Within r2SCAN+U, copper cobalt plutonium oxide (CuCoPu2O8) (Cmmm, no. 65) is found to have a Cu–O nearest-neighbor distance of 1.88 Å, a Pu–O nearest-neighbor distance of 1.89 Å and a Co–O nearest-neighbor distance of 1.92 Å.

the Cs-Na-Hg compound CsNa3Hg (P21/m, no. 11) was studied in r2SCAN, where its Na–Hg nearest-neighbor distance equals 3.17 Å and its Cs–Hg nearest-neighbor distance equals 3.86 Å.

Within r2SCAN+rVV10, ordered Hg0.5Zn0.5Te (Pna21, no. 33) is found to have a Zn–Te nearest-neighbor distance of 2.63 Å and a Hg–Te nearest-neighbor distance of 2.82 Å.

cesium strontium chromium chloride (Cs2SrCrCl6) (I4/mmm, no. 139) was studied in r2SCAN+U+rVV10, where its Cr–Cl nearest-neighbor distance equals 2.41 Å, its Sr–Cl nearest-neighbor distance equals 2.80 Å and its Cs–Cl nearest-neighbor distance equals 3.70 Å.

gadolinium bismuth oxide (Gd6BiO12) (R-3, no. 148) was studied in r2SCAN, where its Bi–O nearest-neighbor distance equals 2.11 Å and its Gd–O nearest-neighbor distance equals 2.25 Å.

Within r2SCAN, RaTe2O6 (Cmcm, no. 63) is found to have a Te–O nearest-neighbor distance of 1.83 Å and a Ra–O nearest-neighbor distance of 2.92 Å.

Ag2PtO4 (C2/m) was studied in r2SCAN, where its Pt–O nearest-neighbor distance equals 1.91 Å and its Ag–O nearest-neighbor distance equals 2.17 Å.

Within r2SCAN, zirconium copper germanide (Zr5CuGe3) (P63/mcm, no. 193) is found to have a Zr–Cu nearest-neighbor distance of 2.67 Å, a Zr–Ge nearest-neighbor distance of 2.81 Å and a smallest zirconium–zirconium separation d_min of 2.84 Å.

Within r2SCAN, the Ca-Pt-Ga compound Ca3Pt7Ga2 (R-3m, no. 166) is found to have a Pt–Ga nearest-neighbor distance of 2.52 Å, a smallest platinum–platinum separation d_min of 2.72 Å, a Ca–Pt nearest-neighbor distance of 3.16 Å and a Ca–Ga nearest-neighbor distance of 3.19 Å.

the Ti-Co-Ir compound Ti3Co2Ir (P-3m1, no. 164) was studied in r2SCAN, where its Ti–Co nearest-neighbor distance equals 2.56 Å and its Ti–Ir nearest-neighbor distance equals 2.62 Å.

SrRhAs2 (Imm2) was studied in r2SCAN, where its Rh–As nearest-neighbor distance equals 2.44 Å, its smallest arsenic–arsenic separation d_min equals 2.57 Å and its Sr–As nearest-neighbor distance equals 3.16 Å.

CuZn(SO4)2 (P21/c) was studied in r2SCAN+U, where its S–O nearest-neighbor distance equals 1.46 Å, its Cu–O nearest-neighbor distance equals 1.92 Å and its Zn–O nearest-neighbor distance equals 2.00 Å.

Rh3Ir4Pt2 (C2/m) was studied in r2SCAN, where its smallest iridium–iridium separation d_min equals 2.65 Å, its Rh–Ir nearest-neighbor distance equals 2.65 Å and its Rh–Pt nearest-neighbor distance equals 2.71 Å.

Within r2SCAN, the Ti-Fe-Co compound TiFeCo4 (F-43m, no. 216) is found to have a smallest cobalt–cobalt separation d_min of 2.33 Å, a Fe–Co nearest-neighbor distance of 2.74 Å and a Ti–Co nearest-neighbor distance of 2.74 Å.

Within r2SCAN, erbium manganese phosphide (Er2Mn12P7) (P-6, no. 174) is found to have a Mn–P nearest-neighbor distance of 2.30 Å and an Er–P nearest-neighbor distance of 2.85 Å.

the Ca-Pd-Zn compound CaPdZn2 (Cmcm, no. 63) was studied in r2SCAN, where its Pd–Zn nearest-neighbor distance equals 2.63 Å and its Ca–Pd nearest-neighbor distance equals 2.87 Å.

rubidium tin antimonide (RbSnSb) (R3m, no. 160) was studied in r2SCAN+rVV10, where its Sn–Sb nearest-neighbor distance equals 2.91 Å and its Rb–Sb nearest-neighbor distance equals 3.70 Å.

ScInTe2 (R-3m) was studied in r2SCAN+rVV10, where its Sc–Te nearest-neighbor distance equals 2.94 Å and its In–Te nearest-neighbor distance equals 3.32 Å.

Sc4CuZn (P4/mmm) was studied in r2SCAN, where its Sc–Cu nearest-neighbor distance equals 2.81 Å and its Sc–Zn nearest-neighbor distance equals 2.89 Å.

Within r2SCAN, palladium gallium selenide (Pd8GaSe2) (P-1, no. 2) is found to have a Pd–Se nearest-neighbor distance of 2.45 Å and a Pd–Ga nearest-neighbor distance of 2.53 Å.

ZrTaMo (Imma) was studied in r2SCAN, where its smallest molybdenum–molybdenum separation d_min equals 2.66 Å, its Ta–Mo nearest-neighbor distance equals 2.73 Å and its Zr–Ta nearest-neighbor distance equals 3.15 Å.

La6Au2NS (P21/c) was studied in r2SCAN+rVV10, where its La–N nearest-neighbor distance equals 2.55 Å, its La–S nearest-neighbor distance equals 2.88 Å and its La–Au nearest-neighbor distance equals 3.09 Å.

Within r2SCAN, the Mg-Au-In compound Mg5Au3In (P63/mcm, no. 193) is found to have a Mg–Au nearest-neighbor distance of 2.67 Å, a smallest indium–indium separation d_min of 2.96 Å and a smallest magnesium–magnesium separation d_min of 2.96 Å.

the Y-Co-Sn compound Y2CoSn2 (C2/m, no. 12) was studied in r2SCAN, where its Co–Sn nearest-neighbor distance equals 2.57 Å and its Y–Co nearest-neighbor distance equals 3.05 Å.